First-principles data

r²SCAN+D3(BJ) gives trigonal ThK2Br6 in P-31m, #162 (remark: doubtful) a hole effective mass (harmonic mean over directions) of 2.435 m_0.